Simulation summary

compound & space group & case & theory & volume [Å³ per atom] \\
\hline
Ge1 Mg1 Sr1 & No. 62 & - & SevenNet-0+D3(BJ) (machine-learned potential) & 25.1 \\
In2Ti2O7 & C2/m & -1% biaxial strain in the (001) plane & DFT (r2SCAN) & 13.6 \\
Pt2 Ti3 Zn2 & No. 65 & - & DFT (r2SCAN) & 15.1 \\
Mg2Pt3Zn4 & C2/m & - & DFT (r2SCAN) & 14.8 \\
Cu1 La2 Ru2 & No. 15 & - & DFT (r2SCAN) & 21.2 \\
Ir4 La1 Sn6 & No. 121 & - & DFT (r2SCAN) & 21.9 \\
TaRuAs & F-43m & +1.5% biaxial strain in the (111) plane & DFT (r2SCAN) & 17.7 \\
Pd3 Pt1 Si4 Sr2 & No. 115 & - & DFT (r2SCAN) & 18.5 \\